* Tl2O (R-3m): r²SCAN+rVV10 (remark: without LO-TO splitting) highest phonon wavenumber at q = 0 (without LO–TO splitting) 410 cm-1
* Sr2GaGeN (P21/m): r²SCAN (remark: without LO-TO splitting) highest phonon wavenumber at q = 0 (without LO–TO splitting) 633 cm-1
* Co2 Hf1 Zn1 Zr1 (Imm2, #44), +0.75% uniaxial strain along [010]: MACE-MPA-0 (machine-learned potential) (remark: without LO-TO splitting) highest phonon wavenumber at q = 0 (without LO–TO splitting) 247 cm-1
* Mg2 Te5 Zn3 (I-4m2, #119), +1.5% uniaxial strain along [110]: GGA-PBEsol (remark: without LO-TO splitting) highest phonon wavenumber at q = 0 (without LO–TO splitting) 298 cm-1
* ThGeO4 (I41/amd): r²SCAN (remark: without LO-TO splitting) highest phonon wavenumber at q = 0 (without LO–TO splitting) 827 cm-1
* Ag1 V1 Zn2 (P4/mmm, #123): PET-OMAD-S (machine-learned potential) (remark: without LO-TO splitting) highest phonon wavenumber at q = 0 (without LO–TO splitting) 249 cm-1
* Al2 Se3 (P3m1, #156): r²SCAN+rVV10 (remark: without LO-TO splitting) highest phonon wavenumber at q = 0 (without LO–TO splitting) 452 cm-1
* La1 O6 Sr2 Ta1 (C2/m, #12): r²SCAN (remark: has imaginary modes; without LO-TO splitting) highest phonon wavenumber at q = 0 (without LO–TO splitting) 779 cm-1